DFT results

r²SCAN gives rhombohedral AgPt$_2$Sc$_4$ (R$\bar{3}$m, rhombohedral) a resistivity times mean free path along worst axis of 16.8 ×10⁻¹⁶ Ω m².